Computed values

At the r2SCAN+U level, CoMnF6 in P21/c shows a unit-cell volume of 194.9 Å³ and a number of formula units Z of 2.
According to r²SCAN, CeRhSi₂ in Cmcm, No. 63 has a unit cell volume (16 atoms) of 296.3 Å³.
At the r2SCAN+D4 level, HfMo₆S₁₄Br₆Cl₆ in R3̄m, No. 166 shows a unit cell volume (hexagonal axes) of 2569 Å³ and a number of atoms in the cell of 99.
According to r²SCAN, Nb2VWAl2 in C2/m has a unit-cell volume (Z = 2) of 192.3 Å³.
At the r²SCAN level, TaNbC₂ in P6₃/mmc, No. 194 shows a cell volume of 89.20 Å³ and a number of formula units Z of 2.
According to r2SCAN+U, Sr3Cr2O8 in P1 has a cell volume (13 atoms) of 180.0 Å³.
At the r2SCAN+rVV10 level, Bi(N3)3 in P-1 shows a conventional cell volume (20 atoms) of 268.8 Å³.
According to PET-OMat-S (machine-learned potential), gold in Im3̄m, No. 229 has a unit-cell volume of 36.01 Å³ and a number of atoms in the cell of 2.
At the GGA-PBE level, Cs2SrCaBi2 in Pccm shows a cell volume V of 586.7 Å³, a number of atoms in the cell of 12 and a volume per atom of 48.89 Å³.
According to MACE-MPA-0 (machine-learned potential), Sr₂PdZn in R3m, No. 160 has a volume of the unit cell (hexagonal axes) of 406.2 Å³, a number of atoms in the cell of 12 and a volume per atom of 33.85 Å³.
At the r²SCAN level, Ge2SnSSe2 in I4mm shows a conventional cell volume (Z = 2) of 286.9 Å³.
At the rVV10 level, Th2SeS5 in Pm shows a cell volume of 214.6 Å³ and a number of atoms in the cell of 8.
According to r2SCAN+U+rVV10, periclase (magnesium oxide) has a unit cell volume of 73.84 Å³, a number of formula units Z of 4 and a volume per atom of 9.230 Å³.
According to PBE+D3(BJ), TaMoSe₄ in P6̄m2, No. 187 has a conventional cell volume (6 atoms) of 123.3 Å³ and a volume per atom of 20.54 Å³.
According to r2SCAN+SOC, Ta2Ti2GeSi in P4mm has a unit cell volume of 94.88 Å³, a number of formula units Z of 1 and a volume per atom of 15.81 Å³.
At the HSE06+D3 level, bromine nitrate in P2₁2₁2₁, No. 19 shows a cell volume V (20 atoms) of 335.8 Å³.
At the r2SCAN+D4 level, AgHgSBr in Pmma, No. 51 shows a volume of the unit cell of 424.2 Å³ and a number of atoms in the cell of 16.
According to r²SCAN, Zr₃Au in P4/mmm, No. 123 has a cell volume of 86.26 Å³ and a number of atoms in the cell of 4.
According to mBEEF, Nb₄Ga₃ in P6/mmm, No. 191 has a unit cell volume of 112.6 Å³, a number of formula units Z of 1 and a volume per atom of 16.09 Å³.
At the GGA-PBE level, Ba₂MoWO₈ in I4̄, No. 82 shows a conventional cell volume of 413.4 Å³ and a number of formula units Z of 2.
At the PET-OMat-S (machine-learned potential) level, YScN₂ in P4/mmm, No. 123 shows a unit cell volume of 52.93 Å³ and a number of formula units Z of 1.
At the r²SCAN level, Li₂CaZn₅Fe₂O₁₀ in P1, No. 1 shows a volume of the unit cell (Z = 1) of 238.8 Å³.
According to revPBE+D3, Ba2YInTe5 in Cmc21 has a unit-cell volume of 1254 Å³ and a number of formula units Z of 4.
According to BEEF-vdW, TlRbSn₂O₃ in R3̄m, No. 166 has a unit-cell volume (hexagonal axes) of 513.7 Å³, a number of formula units Z of 3 and a volume per atom of 24.46 Å³.